crystal, symmetry, method, remark, result
TiZrCN, P4/mmm, PBEsol, -, unit cell volume 44.04 Å³; number of formula units Z 1
CuAlO2, "P4/mmm, No. 123", PBE+D3(BJ), -, unit cell volume 41.97 Å³; number of atoms in the cell 4
BaAg2Al, "R-3m, No. 166", vdW-DF3-opt2, -, "unit cell volume (hexagonal axes, Z = 3) 316.2 Å³"
FeVO4-IV, -, PBEsol, not the ground state, unit cell volume (12 atoms) 116.9 Å³; volume per atom 9.743 Å³